Simulation summary

| compound | symmetry | theory | result |
|---|---|---|---|
| monoclinic Ag₂TeS | Cm | r²SCAN+rVV10 | number of electrons in occupied 4d states per Ag atom 9.8; occupied Ag 4d band centre relative to the VBM -4.08 eV; number of electrons in occupied 5s states per Te atom 1.9; occupied Te 5s band centre relative to the VBM -11.29 eV; number of electrons in occupied 5p states per Te atom 4.2; occupied Te 5p band centre relative to the VBM -3.09 eV |
| tetragonal intermetallic Ru₂PtGa₄ | I4/mmm | r2SCAN meta-GGA | number of electrons in occupied 4p states per Ga atom 2.0; occupied Ga 4p band centre relative to EF -4.58 eV |
| monoclinic RhTi₂Se₆ (rhodium titanium selenide) | C2/m | r²SCAN+rVV10 | number of electrons in occupied 4d states per Rh atom 7.9; occupied Rh 4d band centre relative to EF -3.00 eV; number of electrons in occupied 3d states per Ti atom 2.7; occupied Ti 3d band centre relative to EF -2.72 eV; number of electrons in occupied 4p states per Se atom 4.4; occupied Se 4p band centre relative to EF -2.97 eV |
| tetragonal Sc₅Ni₂Te (scandium nickel telluride) | I4/mcm | r2SCAN meta-GGA | number of electrons in occupied 5p states per Te atom 4.6; occupied Te 5p band centre relative to EF -4.76 eV |
| monoclinic intermetallic Ti₈AlSn₂ | C2/m | r2SCAN meta-GGA | number of electrons in occupied 3d states per Ti atom 2.9; occupied Ti 3d band centre relative to EF -1.33 eV; number of electrons in occupied 3p states per Al atom 2.7; occupied Al 3p band centre relative to EF -2.49 eV; number of electrons in occupied 5s states per Sn atom 1.4; occupied Sn 5s band centre relative to EF -8.19 eV |
| monoclinic intermetallic V₂RuPt₈ | C2/m | r2SCAN meta-GGA | number of electrons in occupied 3d states per V atom 3.8; occupied V 3d band centre relative to EF -2.37 eV; number of electrons in occupied 4d states per Ru atom 7.2; occupied Ru 4d band centre relative to EF -2.77 eV; number of electrons in occupied 5d states per Pt atom 8.9; occupied Pt 5d band centre relative to EF -3.84 eV |
| rhombohedral intermetallic Ba₆PdPtAu₂ | R3 | r2SCAN meta-GGA | number of electrons in occupied 5d states per Au atom 9.9; occupied Au 5d band centre relative to EF -4.73 eV |
| tetragonal Sr₂Ni₃RhSb₄ (strontium nickel rhodium antimonide) | P4̄m2 | r2SCAN meta-GGA | number of electrons in occupied 5p states per Sb atom 3.8; occupied Sb 5p band centre relative to EF -3.56 eV |